Computed values

Formula	Symmetry	Case	Theory	κ_L along a in a single 100 nm grain [W m-1 K-1]	Lattice thermal conductivity κ_L of an individual 100 nm crystallite along the b axis [W m-1 K-1]	Single-grain lattice thermal conductivity κ_l (c axis, 100 nm grain) [W m-1 K-1]
VPO4F	C2/c	at 300 K	r2SCAN+U	8.2	3.4	7.8
lithium zinc tungsten oxide Li2ZnW2O8	P-1	at 600 K	r²SCAN	1.8	1.6	1.7